Calculated properties

| Crystal | Symmetry | Theory | Remark | Result |
|---|---|---|---|---|
| V2O5 | No. 62 | r2SCAN+rVV10 | - | cell volume V (Z = 4) 284.5 Å³ |
| anti-ThCr2Si2-type La2BiO2 | - | HSE06 | - | cell volume V (Z = 2) 235.9 Å³ |
| AgAuCuPSe4 | No. 82 | SCAN0 | - | cell volume V (16 atoms) 362.8 Å³ |
| CuScTe2 | No. 122 | HSE06 | - | cell volume V 493.3 Å³; number of formula units Z 4 |
| InGaAsSb | No. 160 | r2SCAN+SOC | - | cell volume V (hexagonal axes) 344.1 Å³; number of atoms in the cell 12; volume per atom 28.67 Å³ |
| ZrNbN2 | No. 59 | PBEsol | - | cell volume V (Z = 2) 88.95 Å³ |
| Tb2Ge2O7 | No. 227 | r2SCAN+rVV10 | - | cell volume V 975.9 Å³; number of atoms in the cell 88 |
| SrScCuTe3 | No. 11 | PET-OMAD-S (machine-learned potential) | - | cell volume V (Z = 2) 333.9 Å³ |
| PbHgO2 | No. 15 | r²SCAN | - | cell volume V 337.3 Å³; number of formula units Z 4 |
| ErGa2 | No. 191 | r²SCAN | doubtful: it relaxed to a cell whose proportions differ from the given one's by over 8% | cell volume V (Z = 1) 63.81 Å³ |
| ThRu2Ge2 | No. 139 | r²SCAN | - | cell volume V (Z = 2) 182.3 Å³; volume per atom 18.23 Å³ |
| Ba8Bi4OH2 | No. 139 | SevenNet-0 (machine-learned potential) | - | cell volume V 1093 Å³; number of formula units Z 2 |
| ordered Sn0.125Si0.875C | No. 115 | GFN1-xTB (tight binding) | - | cell volume V 184.2 Å³; number of atoms in the cell 16; volume per atom 11.51 Å³ |
| Hf3Ta4N7 | No. 12 | HISS | - | cell volume V (Z = 2) 308.1 Å³ |
| Sr2BN2H | No. 62 | r²SCAN | - | cell volume V (24 atoms) 394.8 Å³; volume per atom 16.45 Å³ |
| TiSiO4 | No. 119 | AM05 | - | cell volume V (12 atoms) 121.3 Å³ |
| Ta5Pb | No. 65 | HSEsol | - | cell volume V 220.3 Å³; number of atoms in the cell 12; volume per atom 18.36 Å³ |
| MgCd3Te4 | Amm2 | PET-MAD-S 1.6 (machine-learned potential) | - | cell volume V 556.5 Å³; number of formula units Z 2 |
| face-centered cubic Ru | - | r2SCAN+rVV10 | - | cell volume V 53.91 Å³; number of atoms in the cell 4 |
| Tl2InN3O6 | No. 5 | vdW-DF | - | cell volume V (Z = 2) 445.0 Å³ |
| NaPd2 | No. 227 | PET-MAD-S 1.6 (machine-learned potential) | - | cell volume V (Z = 8) 424.2 Å³ |
| TiZnCd2In3 | C2/m | r²SCAN | - | cell volume V (Z = 2) 307.4 Å³ |
| SrMgZnSi2 | No. 119 | SevenNet-l3i5 (machine-learned potential) | - | cell volume V 207.3 Å³; number of formula units Z 2; volume per atom 20.73 Å³ |
| Cd4ZnS5 | No. 82 | r²SCAN | - | cell volume V 480.8 Å³; number of formula units Z 2 |
| InNbO4 | No. 12 | r²SCAN | - | cell volume V 343.0 Å³; number of formula units Z 4 |
| BiCo2GaO5 | No. 2 | r2SCAN+U+rVV10 | - | cell volume V 427.7 Å³; number of formula units Z 4; volume per atom 11.88 Å³ |
| Ni4Al3Sn | No. 229 | PBEsol | - | cell volume V (Z = 2) 202.3 Å³ |
| Cm2AgAl | No. 225 | r²SCAN | - | cell volume V 397.1 Å³; number of atoms in the cell 16 |
| CdAlBiTe | R3m | PET-OMAD-S (machine-learned potential) | - | cell volume V (hexagonal axes, 12 atoms) 394.9 Å³ |
| I2O5 | P-1 | r2SCAN+D3 | - | cell volume V 212.7 Å³; number of atoms in the cell 14 |
| NH4NiCl3 | No. 140 | r²SCAN | - | cell volume V (Z = 4) 450.7 Å³; volume per atom 12.52 Å³ |
| BiSc(BO3)2 | No. 148 | r2SCAN+rVV10 | - | cell volume V (hexagonal axes, Z = 3) 339.3 Å³ |